Computed values

PET-OMat-S (machine-learned potential) run on MgCd2SSe2 (P3m1) finished: shear modulus (Hill average) = 32.52 GPa, Young's modulus (Hill average) = 83.32 GPa, elastic constant C11 = 108.5 GPa, elastic constant C12 = 41.69 GPa, elastic constant C13 = 40.86 GPa, elastic constant C33 = 107.1 GPa
MACE-MPA-0 (machine-learned potential) run on MoGdO₄ (No. 141) finished: shear modulus (Hill average) = 28.95 GPa, Young's modulus (Hill average) = 79.91 GPa, elastic constant C11 = 130.7 GPa, elastic constant C12 = 89.86 GPa, elastic constant C13 = 86.31 GPa, elastic constant C33 = 251.2 GPa
DFT-r2SCAN run on PbSi₄ (No. 44), on the lattice of SnSi4 finished: shear modulus (Hill average) = 50.80 GPa, Young's modulus (Hill average) = 126.8 GPa, Poisson's ratio (Hill average) = 0.248, longitudinal speed of sound in a polycrystal = 5.689 km/s, transverse speed of sound in a polycrystal = 3.294 km/s, elastic Debye temperature = 384.6 K
SevenNet-l3i5 (machine-learned potential) run on AuAsS₄ (No. 15) finished: shear modulus (Hill average) = 7.94 GPa, Young's modulus (Hill average) = 19.99 GPa, Poisson's ratio (Hill average) = 0.259, longitudinal speed of sound in a polycrystal = 2.385 km/s, transverse speed of sound in a polycrystal = 1.360 km/s, elastic Debye temperature = 152.3 K
PET-OMAD-S (machine-learned potential) run on TiIrRuCu (Pmmm) finished: shear modulus (Hill average) = 111.6 GPa, Young's modulus (Hill average) = 288.6 GPa, Poisson's ratio (Hill average) = 0.293, longitudinal speed of sound in a polycrystal = 5.491 km/s, transverse speed of sound in a polycrystal = 2.973 km/s, elastic Debye temperature = 416.9 K
PET-OMat-S (machine-learned potential) run on IrCoGe₂Si₂ (No. 166) finished: shear modulus (Hill average) = 35.45 GPa, Young's modulus (Hill average) = 98.22 GPa, elastic constant C11 = 177.2 GPa, elastic constant C12 = 105.2 GPa, elastic constant C13 = 136.6 GPa, elastic constant C33 = 194.6 GPa
PET-OMAD-S (machine-learned potential) run on Ga₃Nb₄ (No. 191) finished: shear modulus (Hill average) = 72.03 GPa, Young's modulus (Hill average) = 186.9 GPa, elastic constant C11 = 238.9 GPa, elastic constant C12 = 108.2 GPa, elastic constant C13 = 98.60 GPa, elastic constant C33 = 302.9 GPa
SevenNet-l3i5 (machine-learned potential) run on Cu₂ZrY (No. 225) finished: shear modulus (Hill average) = 25.61 GPa, Young's modulus (Hill average) = 69.97 GPa, elastic constant C11 = 112.1 GPa, elastic constant C12 = 74.75 GPa, elastic constant C44 = 31.63 GPa, Poisson's ratio (Hill average) = 0.366